First-principles data

At the r²SCAN level, GeLa2P3Pd4 in No. 99 shows a number of electrons in occupied 4s states per Ge atom of 1.3, a centre of gravity of the occupied Ge 4s states with respect to the Fermi energy of -9.05 eV, a number of electrons in occupied 4p states per Ge atom of 2.8, a centre of gravity of the occupied Ge 4p states with respect to the Fermi energy of -3.50 eV, a number of electrons in occupied 3p states per P atom of 3.6 and a centre of gravity of the occupied P 3p states with respect to the Fermi energy of -4.34 eV.

At the r²SCAN level, ε-Bi2O3 shows an EFG Vzz (Bi) of -57.2 ×10²¹ V/m², a η of the EFG at Bi of 0.48, an unsigned quadrupole coupling constant (QCC) of Bi of 584 MHz and a Bi NQR frequency ν_NQR (highest line) of 95.5 MHz.

At the HSE level, PtBi2SnO6 in R3 shows a DOS near EF (about ±0.2 eV) of 0.368 states/eV per atom.

According to r²SCAN, Al3Ba in No. 194 has a V/N of 27.4 Å^3/atom.

At the r²SCAN level, GePbSi8 in No. 160 (remark: metallic, and in good metals electrons carry most of the heat; the lattice part leaves out scattering by electrons, so may be too high) shows a lowest optical-branch frequency at the BZ center (negative for an imaginary mode) of 42.55 1/cm, a mean phonon thermal conductivity κph at a temperature of 300 K of 28.68 W m⁻¹ K⁻¹, a κL (⊥ c, 300 K) of 40.27 W m⁻¹ K⁻¹ and a direction-averaged lattice contribution to the thermal conductivity at 300 K with every element isotopically pure of 31.15 W m⁻¹ K⁻¹.

According to r²SCAN, Zr3Co3Sb3H2 in P-62m has a V/N of 14.8 Å^3/atom.

According to HSE, CuO8RhS2 in No. 12 has a theoretical Eg^dir of 2.13 eV, a theoretical band gap including spin-orbit coupling of 2.08 eV, a calculated density of 3.76 g/cm3 and a decomposition energy (negative if stable) of 36 meV per atom.

According to MACE-MPA-0 (machine-learned potential), AlScSi2 in No. 164 has a formation energy per atom of -0.33 eV per atom.

According to r²SCAN, Al5IrMg in No. 123 (remark: metallic, and in good metals electrons carry most of the heat) has a Pugh's ratio B/G of 2.41, a longitudinal sound velocity of 5.67 km s⁻¹, a sound velocity vT (shear mode) of 2.93 km s⁻¹, an average sound velocity of 3.28 km s⁻¹, a Debye temp. of 380 K and a minimum phonon thermal conductivity of 0.97 W m⁻¹ K⁻¹.

At the r²SCAN level, MgPt6W in No. 225 shows a lightness in the CIE L*a*b* color space of 84, an a* (CIELAB colour) of 0.00, a color parameter b* of -2 and a C* of 2.

At the MACE-MPA-0 (machine-learned potential) level, IrRu5Ti6 in No. 71 shows a polycrystalline shear modulus in the Voigt-Reuss-Hill approximation of 87.07 GPa, a Young's modulus (Voigt–Reuss–Hill average) of 231.6 GPa, a polycrystalline Poisson's ratio ν (Hill average) of 0.330, a polycrystalline P-wave velocity of 6.066 km s⁻¹, a polycrystalline transverse sound velocity of 3.055 km s⁻¹ and a ΘD (elastic) of 417.2 K.

At the r²SCAN level, Mg dissolved in Al at 450 K shows a free energy of grain boundary segregation of -0.335 eV, a segregation energy at the most favourable site of -0.421 eV and a misfit volume ΔV of 5.55 Å3.